ZnMg3Y (space group P2_1/m, monoclinic) / DFT (r2SCAN) / heat of formation -0.15 eV atom⁻¹
InAu6Sb (space group P4/mmm, tetragonal) / DFT (r2SCAN) / bare intraband plasma frequency ħω_p 5.98 eV / smallest principal Drude plasma energy ħω_p 5.34 eV / plasmonic quality factor −ε1/ε2 at 633 nm 0.94 / solar absorptivity of the opaque material 26 % / daylight transmittance of a 10 nm film 24 % / width of the photon-energy range with hyperbolic dispersion 0.00 eV
CaB4S7 (space group Pmn2_1, orthorhombic) / DFT (r2SCAN) / heat of formation -0.78 eV atom⁻¹
Ag2RbCs3P2 (space group Pm, monoclinic) / r2SCAN+rVV10 / electron occupation of the 5p subshell per cesium atom 5.9 / DOS-weighted average of E − E_VBM over occupied Cs 5p states -9.74 eV / electron occupation of the 4p subshell per rubidium atom 6.0 / DOS-weighted average of E − E_VBM over occupied Rb 4p states -12.47 eV / electron occupation of the 4d subshell per silver atom 9.8 / DOS-weighted average of E − E_VBM over occupied Ag 4d states -4.19 eV
TaNbO2N2 (space group C2/m) / DFT (r2SCAN) / abs(CQ) for Nb 49.6 MHz / highest nuclear quadrupole resonance frequency of niobium 8.21 MHz
Ni3Ge in contact with GaP (100) / r2SCAN with HSE06 band edges (remark: this method failed its lab check) / electron barrier height 1.19 eV / hole barrier height 1.04 eV
PbSiTeO6 (space group P312) / SevenNet-0 (machine-learned potential) / lowest zone-center optical phonon frequency (negative if imaginary) 75.87 cm-1
AlLaSi2 (space group P-3m1, trigonal) / DFT (r2SCAN) / intraband plasma frequency 3.72 eV / rms band velocity at the Fermi level 6.38 ×10⁵ m/s / resistivity–mean free path product (ρλ) 24.3 ×10⁻¹⁶ Ω m² / min. plasma freq. 1.49 eV / plasma frequency along the direction where it is highest 4.43 eV / ρλ product along the best axis 17.2 ×10⁻¹⁶ Ω m²